First-principles data

1. rocksalt TiC, selenium dopant on a carbon site (Se_C), substitution level 1/27: r2SCAN-L density of states within about 0.4 eV of the Fermi energy 0.186 states/eV per atom
2. InRuO3 in R3c: r2SCAN highest magnetic moment on any atom 0.64 μ_B, magnetization 0.20 T, spin polarization ratio at the Fermi energy (absolute value) 100 %, E(lowest non-FM order) − E(FM) 14 meV per magnetic atom
3. Pt2AlO6 in Pnnm: r2SCAN principal EFG component Vzz at the Al site 1.03 ×10²¹ V/m², quadrupole asymmetry parameter for aluminum 0.99, Al quadrupolar coupling constant CQ (absolute value) 3.65 MHz, maximum aluminum nuclear quadrupole resonance (NQR) frequency 0.968 MHz
4. Ca2MnZrO6 in P21/c: r2SCAN+U elastic stiffness constant C11 295 GPa, elastic stiffness constant C12 141 GPa, elastic stiffness constant C13 100 GPa, elastic stiffness constant C22 308 GPa, elastic stiffness constant C23 97.9 GPa, elastic stiffness constant C33 342 GPa
5. AlPSeS3 in P1: r2SCAN elastic stiffness constant C45 0.6 GPa, elastic stiffness constant C46 1.4 GPa, elastic stiffness constant C56 0.7 GPa
6. Ti3Se2 in I4/mmm: r2SCAN+rVV10 D_calc 5.388 g/cm^3, average nearest-neighbour interatomic distance 2.597 Å, a 3.358 Å, cell parameter along the c axis 16.48 Å, average first-shell bond length around the Ti site 2.769 Å
7. Ni2Pd3Cu4 in C2/m: r2SCAN average Bader charge of Ni 0.17 e, average Bader charge of Pd -0.33 e, average Bader charge of Cu 0.16 e
8. Rb2PaBr4Cl2 in C2/m: r2SCAN+rVV10 absolute value of the spin moment μS at the Pa site (SOC included) 0.85 μ_B, net μ_spin (SOC) 0.94 μB per formula unit
9. LaIr12B6 in R-3m: r2SCAN Re εr at 633 nm wavelength 3.4, imaginary part of the dielectric function at 633 nm 30
10. Cs3IO5 in Cmcm, oxygen self-interstitial (O_i), reservoirs: phases into which the host would decompose: r2SCAN with HSE06 band edges ΔEf(q = -1) with the Fermi energy at the VBM 3.19 eV, ΔEf(q = -2) with the Fermi energy at the VBM 5.83 eV
11. C34H32N4O8Zn2 in P-1: r2SCAN+rVV10 elastic stiffness constant C11 37.4 GPa, elastic stiffness constant C12 9.7 GPa, elastic stiffness constant C13 17.5 GPa, elastic stiffness constant C22 29.8 GPa, elastic stiffness constant C23 8.2 GPa, elastic stiffness constant C33 29.0 GPa
12. LaGa2Al2 in I4/mmm: r2SCAN enthalpy of formation -0.55 eV/atom
13. InGaAsP in R3m: r2SCAN+rVV10 electron mass m* in the basal (ab) plane 0.065 m_e, electron mass parallel to the c-axis 0.12 m_e
14. PdSi3P4 in I-42m: r2SCAN net magnetic moment μ 0.00 μ_B/atom
15. Zn2SiS4 in I-42m, T = 300 K: r2SCAN frequency ω at which the normalized cumulative κL of 100 nm grains reaches 50% 62 1/cm, frequency ω at which the normalized cumulative κL of 100 nm grains reaches 90% 91 1/cm
16. Mn5Al in P-3m1, double counting: fixed, bands: pbesol, kelvin: 600: PBEsol+DMFT at 600 K with a fixed double counting, paramagnetic DMFT bandgap Eg in the PM phase 0.0 eV, maximum persistent local moment μ_loc (one Cartesian component, paramagnetic DMFT) 3.33 μ_B, largest instantaneous local magnetic moment along one axis from DMFT 3.54 μ_B
17. Ag5TeS6 in C2/m: r2SCAN (remark: elastically unstable) elastic stiffness constant C44 5.0 GPa, elastic stiffness constant C55 26.0 GPa, elastic stiffness constant C66 9.6 GPa, elastic stiffness constant C15 0.7 GPa, elastic stiffness constant C25 7.6 GPa, elastic stiffness constant C35 4.0 GPa
18. KNaSnF6 in Pna21: HSE06 electronic part of the relative permittivity (εel) 1.86, refractive index (RI) 1.36, birefringence 0.007, below-gap reflectance 0.024, electronic dipole polarizability 7.61 Å³ per formula unit
19. D019 Mg3Y: rev-vdW-DF2 theoretical energy gap 0.00 eV
20. PtBiTe in Pmn21, lattice fixed to that of PtSbTe: BLYP density of states within about 0.2 eV of the Fermi energy 0.533 states/eV per atom
21. K3AlO3 in C2/m: r2SCAN (remark: without LO-TO splitting) top zone-centre optical mode 760 1/cm
22. SiC2N4(100) (Pn-3m) with a Pt3Te4(0001) (R-3m) overlayer: r2SCAN+rVV10 with HSE06 band edges (remark: this method failed a lab check: a barrier's change between two metals on one substrate) electron barrier height 3.34 eV, hole barrier height 2.22 eV
23. AlAs–Zn0.75Hg0.25Se heterointerface, (110) orientation, at the in-plane lattice constant of Ge: HSE06 + spin-orbit coupling (remark: this method failed a lab check: barrier for electrons) conduction band step from AlAs to Zn0.75Hg0.25Se -0.681 eV
24. TbV4Fe8 in I4/mmm: r2SCAN elastic stiffness constant C11 241 GPa, elastic stiffness constant C12 63.3 GPa, elastic stiffness constant C13 82.3 GPa, elastic stiffness constant C33 276 GPa, elastic stiffness constant C44 73.8 GPa, elastic stiffness constant C66 43.8 GPa